{"compound": "MgCd2Se2S", "space_group": "No. 36", "system": "cadmium 3d core state, reference: cadmium, in space group 194", "method": "r2SCAN meta-GGA", "EB measured from E_VBM [eV]": 404.04, "BE shift [eV]": -1.16, "initial-state contribution to the binding energy shift [eV]": -2.30, "screening contribution to the core-level shift [eV]": 1.15}
{"compound": "Sc5NbCo6", "space_group": "Immm", "method": "r2SCAN meta-GGA", "plasma frequency [eV]": 3.74, "√⟨v_F²⟩ [×10⁵ m/s]": 5.03, "ρλ [×10⁻¹⁶ Ω m²]": 18.0, "plasma frequency along the direction where it is lowest [eV]": 3.25, "ωp,max [eV]": 4.17, "product of resistivity and electron mean free path along the most favourable axis [×10⁻¹⁶ Ω m²]": 14.6}
{"compound": "Sr2NdTaO6", "space_group": "P21/c", "method": "r2SCAN meta-GGA", "average on-site harmonic force constant for strontium [N/m]": 108, "average on-site harmonic force constant for neodymium [N/m]": 234, "average on-site harmonic force constant for tantalum [N/m]": 449, "average on-site harmonic force constant for oxygen [N/m]": 168}
{"compound": "Li2PbGeS3Se", "space_group": "No. 8", "system": "-2% biaxial strain in the (010) plane", "method": "r2SCAN meta-GGA", "unit-cell parameter a [Å]": 7.850, "lattice constant b [Å]": 9.387, "c [Å]": 6.015, "density [g/cm^3]": 4.578, "mean nearest-neighbor separation [Å]": 2.374, "minimum first-shell distance around Li [Å]": 2.428}
{"compound": "BaTi2F10", "space_group": "No. 15", "method": "r2SCAN meta-GGA", "ratio of bulk to shear moduli (K/G)": 2.46, "P-wave velocity VP [km s⁻¹]": 4.51, "transverse elastic wave velocity vt [km s⁻¹]": 2.32, "average sound velocity [km s⁻¹]": 2.59, "characteristic Debye temperature Θ [K]": 323, "minimum lattice thermal conductivity [W m-1 K-1]": 0.89}
{"compound": "HfMoSn4", "space_group": "No. 140", "method": "r2SCAN meta-GGA", "mean Bader charge on hafnium atoms [e]": 1.33, "mean Bader charge on molybdenum atoms [e]": -0.13, "mean Bader charge on tin atoms [e]": -0.30}
{"compound": "Ba2LuFeO6", "space_group": "No. 225", "method": "r2SCAN+U", "critical temperature for antiferromagnetic order [K]": 15, "mean-field critical temperature [K]": 27, "Curie–Weiss θ [K]": -90, "magnon band width [meV]": 10}
{"compound": "Pd5InSe", "space_group": "No. 123", "method": "DFT-LDA", "remark": "doubtful: it includes the strain energy of another functional's geometry", "formation energy per atom [eV per atom]": -0.36}
{"compound": "Nb", "space_group": "Cccm", "method": "HSE12s+SOC", "D(E) averaged from about 0.2 eV below to about 0.2 eV above EF [states/eV per atom]": 0.805}
{"compound": "ZrPtGe", "space_group": "No. 216", "method": "r2SCAN meta-GGA", "remark": "signs depend on the cell's orientation", "second-order nonlinear coefficient d14 [pm/V]": -110}
{"compound": "BaScOsO6", "space_group": "P312", "method": "r2SCAN meta-GGA", "electric field gradient Vzz at Ba [×10²¹ V/m²]": -5.53, "ηQ(Ba)": 0.00, "unsigned quadrupole coupling constant (QCC) of Ba [MHz]": 31.6, "highest-frequency Ba NQR line [MHz]": 15.8, "electric field gradient Vzz at Sc [×10²¹ V/m²]": 1.10, "ηQ(Sc)": 0.00}
{"compound": "La2MgPt3Si4", "space_group": "No. 115", "method": "r2SCAN meta-GGA", "plasma frequency [eV]": 4.52, "√⟨v_F²⟩ [×10⁵ m/s]": 6.77, "ρλ [×10⁻¹⁶ Ω m²]": 16.8, "plasma frequency along the direction where it is lowest [eV]": 2.72, "ωp,max [eV]": 5.19, "product of resistivity and electron mean free path along the most favourable axis [×10⁻¹⁶ Ω m²]": 12.8}
{"compound": "Hf3NiRh2Al3", "space_group": "No. 189", "method": "r2SCAN meta-GGA", "shortest Ni–Al bond length [Å]": 2.44, "shortest Rh–Al bond length [Å]": 2.73, "shortest Hf–Rh bond length [Å]": 2.74}
{"compound": "Si2N2O", "space_group": "Cmc21", "system": "F on O's site next to P on Si's site", "method": "HSE06 hybrid DFT", "remark": "some electrons of F_O–P_Si(-4) may be the host's own; F_O–P_Si(-4) may not be converged", "metastable (-3/-4) level relative to the valence band maximum [eV]": 5.47, "metastable (-3/-4) level's depth below the conduction band minimum [eV]": 1.13}
{"compound": "PbAlTeO6", "space_group": "No. 163", "method": "HSE06 hybrid DFT", "calculated E_gap with SO coupling [eV]": 0.00}
{"compound": "LaPtGe", "space_group": "P-6m2", "method": "r2SCAN meta-GGA", "mean Bader charge on lanthanum atoms [e]": 1.66, "mean Bader charge on platinum atoms [e]": -1.29, "mean Bader charge on germanium atoms [e]": -0.37}